Simulation summary

With PBEsol+DMFT, we obtain for Ba3V2O7 in I4/mmm, #139 a γ_el of 24.17 mJ/(mol K²).
With r2SCAN+rVV10, we obtain for AuIn5Se8 in F-43m a C_V,m at 50 K of 150 J/(mol K), a C_V,m at 100 K of 262 J/(mol K), a C_V,m at 200 K of 322 J/(mol K), a C_V,m at 298 K of 336 J/(mol K), a C_V,m at 600 K of 346 J/(mol K) and a C_V,m at 1000 K of 349 J/(mol K).
Calculations on Te2Se in P63mc, #186 with r2SCAN+rVV10 yield a C_V,m at 50 K of 41.7 J/(mol K), a C_V,m at 100 K of 62.7 J/(mol K), a C_V,m at 200 K of 71.4 J/(mol K), a C_V,m at 298 K of 73.2 J/(mol K), a C_V,m at 600 K of 74.4 J/(mol K) and a C_V,m at 1000 K of 74.7 J/(mol K).
Calculations on Yb2Pd6In13 in C2/m, #12 with DFT-r2SCAN yield an E above hull of 10 meV/atom, an E_coh per atom of 3.41 eV per atom, an electronic density of states at the Fermi level N(E_F) of 0.34 per eV per atom, an unrenormalised electronic heat capacity coefficient of 17.0 mJ/(mol K²), a calculated density of 9.40 g/cm3 and a ΔH_f (incl. SOC) of -0.560 eV per atom.
Calculations on SrSnBi in Cm with r2SCAN+rVV10 yield an E above hull of 65 meV/atom, an E_coh per atom of 3.27 eV per atom, an electronic density of states at the Fermi level N(E_F) of 0.23 per eV per atom, an unrenormalised electronic heat capacity coefficient of 1.65 mJ/(mol K²), a calculated density of 6.87 g/cm3 and a ΔH_f (incl. SOC) of -0.615 eV per atom.
With DFT-r2SCAN, we obtain for Cu2SnGeAs4 in I-4, #82 an E above hull of 40 meV/atom, an E_coh per atom of 3.33 eV per atom, an electronic density of states at the Fermi level N(E_F) of 0.53 per eV per atom, an unrenormalised electronic heat capacity coefficient of 10.00 mJ/(mol K²), a calculated density of 5.70 g/cm3 and a ΔH_f (incl. SOC) of -0.024 eV per atom.
Calculations on Rb3Cu2F7 in I4/mmm, #139 with DFT-r2SCAN yield an E above hull of 30 meV/atom, an E_coh per atom of 3.80 eV per atom, an electronic density of states at the Fermi level N(E_F) of 0.16 per eV per atom, an unrenormalised electronic heat capacity coefficient of 4.4 mJ/(mol K²) and a calculated density of 4.66 g/cm3.
Calculations on Ti3O in R32, #155 (using the Zr3O cell parameters) with PBEsol+DMFT yield a γ_el of 16.348 mJ/(mol K²).
With DFT-r2SCAN, we obtain for ZrRuIr2 in P4/mmm, #123 an E above hull of 50 meV/atom, an E_coh per atom of 7.16 eV per atom, an electronic density of states at the Fermi level N(E_F) of 1.02 per eV per atom, an unrenormalised electronic heat capacity coefficient of 9.64 mJ/(mol K²), a calculated density of 15.55 g/cm3 and a ΔH_f (incl. SOC) of -0.603 eV per atom.
Calculations on Na2LiAlP2 in Cmce, #64 with DFT-r2SCAN yield a vibrational entropy S_vib at T = 50 K of 9.0 J/(mol K), a vibrational entropy S_vib at T = 100 K of 39.6 J/(mol K), a vibrational entropy S_vib at T = 200 K of 103.8 J/(mol K), a vibrational entropy S_vib at T = 298 K of 153.0 J/(mol K), a vibrational entropy S_vib at T = 600 K of 250.8 J/(mol K) and a vibrational entropy S_vib at T = 1000 K of 325.2 J/(mol K).
With PET-MAD, anharmonic (SCPH), at 300 K, on a structure that the potential relaxed and DFT didn't, we obtain for Ca2Cu9Au in Immm (temperature: 300) a volume at 300 K from SCPH with a machine-learned potential of 15.57 A^3/atom and a S_vib (300 K, SCPH, MLIP) of 422 J/(mol K).
With DFT-r2SCAN, we obtain for Fe4Ni in I4/m, #87 an E above hull of 11 meV/atom, an E_coh per atom of 4.71 eV per atom, an electronic density of states at the Fermi level N(E_F) of 0.62 per eV per atom, an unrenormalised electronic heat capacity coefficient of 7.35 mJ/(mol K²) and a calculated density of 8.07 g/cm3.
Calculations on a-SiTe (atomic ratio Si:Te = 21:79) with r2SCAN+rVV10 (remark: a learned potential made the glass) yield a vibrational entropy S_vib at 300 K of 5.45 k_B per atom and a zero-point vibrational energy of 25.3 meV/atom.
With PBEsol+DMFT, we obtain for Mn2AlB2 MAB phase in Cmmm (-1% uniaxial strain along [100]) a γ_el of 21.425 mJ/(mol K²).
With DFT-r2SCAN, we obtain for PtSn2 in P21/c, #14 an E above hull of 14 meV/atom, an E_coh per atom of 4.49 eV per atom, an electronic density of states at the Fermi level N(E_F) of 0.43 per eV per atom, an unrenormalised electronic heat capacity coefficient of 3.06 mJ/(mol K²), a calculated density of 10.31 g/cm3 and a ΔH_f (incl. SOC) of -0.404 eV per atom.
With DFT-r2SCAN, we obtain for Mn2N (dimanganese nitride) in P-31m, #162 an E above hull of 43 meV/atom, an E_coh per atom of 4.20 eV per atom, an electronic density of states at the Fermi level N(E_F) of 0.34 per eV per atom, an unrenormalised electronic heat capacity coefficient of 2.43 mJ/(mol K²) and a calculated density of 6.18 g/cm3. Measurements on Mn2N (phase not stated) find a density of 6.51 g/cm³ (X-ray).
Calculations on MgCu2In in Fm-3m, #225 with DFT-r2SCAN yield a lowest ω_opt(Γ) (< 0 if imaginary) of 112.1 cm^-1, a coefficient of linear expansion at 300 K averaged over the three principal axes of 20.05 10⁻⁶/K, a mode-averaged Grüneisen parameter at T = 300 K of 2.216, a Cp (300 K) of 99.32 J/(mol K) and an entropy at 298.15 K of 150.68 J/(mol K).
Calculations on TaRuP in P-62m with DFT-r2SCAN yield an E above hull of 92 meV/atom, an E_coh per atom of 6.63 eV per atom, an electronic density of states at the Fermi level N(E_F) of 0.69 per eV per atom, an unrenormalised electronic heat capacity coefficient of 4.86 mJ/(mol K²), a calculated density of 12.33 g/cm3 and a ΔH_f (incl. SOC) of -0.750 eV per atom.
With PBEsol+DMFT, we obtain for Cu2CrSe4 in I-42m, #121 (under uniaxial strain of +1% in the [001] direction) a γ_el of 1.043 mJ/(mol K²).
Calculations on Lu2Co2Al in Immm, #71 with DFT-r2SCAN yield an E above hull of 0.0 meV/atom, an E_coh per atom of 4.68 eV per atom, an electronic density of states at the Fermi level N(E_F) of 0.74 per eV per atom, an unrenormalised electronic heat capacity coefficient of 8.70 mJ/(mol K²) and a calculated density of 9.41 g/cm3.
With DFT-r2SCAN, we obtain for Li2NpZr2S6 in C2/m an E above hull of 58 meV/atom, an E_coh per atom of 5.14 eV per atom, an electronic density of states at the Fermi level N(E_F) of 0.34 per eV per atom, an unrenormalised electronic heat capacity coefficient of 8.7 mJ/(mol K²), a calculated density of 4.55 g/cm3 and a ΔH_f (incl. SOC) of -1.800 eV per atom.
With DFT-r2SCAN, we obtain for Sm3GaC in Pm-3m, #221 an electronic density of states at the Fermi level N(E_F) of 0.25 per eV per atom, an unrenormalised electronic heat capacity coefficient of 3.00 mJ/(mol K²) and a calculated density of 7.15 g/cm3.
Calculations on FeRh3Zn2 in P4/mmm, #123 with DFT-r2SCAN yield an E above hull of 0.0 meV/atom, an E_coh per atom of 4.40 eV per atom, an electronic density of states at the Fermi level N(E_F) of 0.28 per eV per atom, an unrenormalised electronic heat capacity coefficient of 3.96 mJ/(mol K²) and a calculated density of 10.29 g/cm3.
With r2SCAN+rVV10, we obtain for Rb3AuPo in P63/m, #176 an E above hull of 16 meV/atom, an E_coh per atom of 2.48 eV per atom, an electronic density of states at the Fermi level N(E_F) of 0.24 per eV per atom, an unrenormalised electronic heat capacity coefficient of 2.80 mJ/(mol K²), a calculated density of 5.11 g/cm3 and a ΔH_f (incl. SOC) of -0.684 eV per atom.